We ran r2SCAN with HSE06 band edges on a Ca vacancy (VCa) in calcium nitride (R3̄c) (in the growth that favours it most) and found that its formation energy E_f of the defect with charge +4 for a Fermi level at the top of the valence band is 2.00 eV, its formation energy E_f of the defect with charge +1 for a Fermi level at the top of the valence band is 2.75 eV and its formation energy E_f of the defect with charge -2 for a Fermi level at the top of the valence band is 5.89 eV.

When AuBa₂Ca (P4/mmm) is calculated with PBEsol, the lowest optical-branch frequency at the BZ center (negative for an imaginary mode) is 49.95 cm⁻¹, the phonon contribution to the basal-plane electrical resistivity at 300 K is 35.21 uOhm cm, the 300 K lattice-scattering resistivity along c is 47.00 uOhm cm, the electron-phonon coupling constant λ is 0.280 and the electronic mean free path at T = 300 K is 5.895 nm.

When pyrochroite Mn(OH)2 (P-3m1) is calculated with r2SCAN+U+rVV10, the EFG V_zz (Mn) is 2.28 ×10²¹ V/m², the (V_xx − V_yy)/V_zz at the Mn site is 0.03, the Mn quadrupolar coupling constant C_Q (absolute value) is 18.2 MHz, the highest nuclear quadrupole resonance frequency of manganese is 5.46 MHz, the EFG V_zz (O) is 11.9 ×10²¹ V/m² and the (V_xx − V_yy)/V_zz at the O site is 0.00.

When PdRh₂Si₂ (P4/mbm) is calculated with r2SCAN, the Re ε_r at 633 nm wavelength is -3.4 and the imaginary relative permittivity (2nk) at 633 nm is 9.6.